Calculated properties

orthorhombic ZrTiO₄ in Cmmm by DFT-r2SCAN -> m_e* 1.20 m_0